{"formula": "mercuric chloride", "sg": "Pnma, No. 62", "xc": "r2SCAN+rVV10", "CBM effective mass [mₑ]": 0.56}
{"formula": "KPbTlBr6", "sg": "P312", "xc": "PBEsol", "cell volume per atom [Å^3/atom]": 37.4}
{"formula": "Mg₆Sb₂N", "sg": "Fm3̄m, No. 225", "xc": "r2SCAN", "average Bader volume per Mg atom [Å^3]": 9.0, "average Bader volume per Sb atom [Å^3]": 49.6, "average Bader volume per N atom [Å^3]": 21.0}
{"formula": "copper(I) cyanide", "sg": "P6mm, No. 183", "case": "same cell size and shape as AuCN", "xc": "LDA", "CBM effective mass [mₑ]": 0.56}
{"formula": "TiNbMoMn", "sg": "F-43m", "xc": "r2SCAN", "3d orbital population per Ti atom (occupied states)": 2.8, "Ti 3d-band center vs. E_F (occupied states) [eV]": -1.68, "4d orbital population per Nb atom (occupied states)": 4.4, "Nb 4d-band center vs. E_F (occupied states) [eV]": -2.16, "4d orbital population per Mo atom (occupied states)": 5.5, "Mo 4d-band center vs. E_F (occupied states) [eV]": -1.96}
{"formula": "Ra2Ca2Bi2O", "sg": "I4/mmm", "xc": "r2SCAN+rVV10", "electron effective mass for density of states calculations [mₑ]": 0.28, "N_c at 300 K [per cm³]": 3.8e+18, "energy separation to the next conduction band [eV]": 0.90, "hole mass [mₑ]": 0.27, "m_dh* [mₑ]": 0.69, "N_v at 300 K [per cm³]": 1.4e+19}
{"formula": "SrYF5", "sg": "C2/c", "xc": "r2SCAN", "G-modulus [GPa]": 32.1, "E [GPa]": 85.4, "transverse contraction ratio": 0.33, "calculated density [g/cm3]": 4.74, "bulk modulus B [GPa]": 81.5, "universal elastic anisotropy (A_U)": 2.2}
{"formula": "NaBa₃SbS₆", "sg": "R3̄c, No. 167", "xc": "r2SCAN+rVV10", "occupied S 3p band centre relative to the VBM [eV]": -1.47}
{"formula": "barium cadmium pyrophosphate", "sg": "P1̄, No. 2", "xc": "r2SCAN", "C11 [GPa]": 153, "C12 [GPa]": 54.1, "C13 [GPa]": 46.3, "C22 [GPa]": 125, "C23 [GPa]": 40.7, "C33 [GPa]": 116}
{"formula": "CoMnV₄O₁₂", "sg": "P1, No. 1", "xc": "r2SCAN+U", "ΔE_hull [meV atom⁻¹]": 0.0, "calculated density [g/cm3]": 3.43}
{"formula": "Ra₃Fe₂AmO₉", "sg": "P3̄m1, No. 164", "xc": "r2SCAN+U", "electron effective mass in the ab plane [mₑ]": 12}
{"formula": "CoGa₂", "sg": "P4/mmm, No. 123", "case": "biaxial ε_∥ = -1%, (110) plane", "xc": "r2SCAN", "calculated bandgap energy [eV]": 0.00}
{"formula": "F-43m InP(100) on I-42d MgGeP2(001)", "xc": "r2SCAN+rVV10 with HSE06 band edges", "valence band offset E_v(InP) − E_v(MgGeP₂) [eV]": 0.232, "conduction band offset E_c(InP) − E_c(MgGeP₂) [eV]": -0.472}
{"formula": "CuIn₈", "sg": "I4/mmm, No. 139", "xc": "r2SCAN", "unscreened intraband plasma energy [eV]": 8.49, "lowest principal unscreened plasma frequency [eV]": 8.41, "energy of the lowest-lying plasmon [eV]": 11.24, "quasi-static Q_LSPR (−ε_1/ε_2) at 633 nm": 2.8, "solar energy absorption of an opaque layer [%]": 10, "visible light transmittance of a 10 nm film [%]": 15}
{"formula": "CoPdGe₄", "sg": "R3̄m, No. 166", "xc": "r2SCAN", "Co-site V_zz [×10²¹ V/m²]": 0.19, "EFG asymmetry parameter η at the Co site": 0.00, "absolute value of eQV_zz/h at the cobalt nucleus [MHz]": 1.96, "max. NQR freq. (Co) [MHz]": 0.419, "Pd-site V_zz [×10²¹ V/m²]": -0.58, "EFG asymmetry parameter η at the Pd site": 0.00}
{"formula": "La₆Ge₂Te₃S", "sg": "C2/m, No. 12", "xc": "r2SCAN+rVV10", "absolute value of eQV_zz/h at the sulfur nucleus [MHz]": 1.44, "max. NQR freq. (S) [MHz]": 0.726}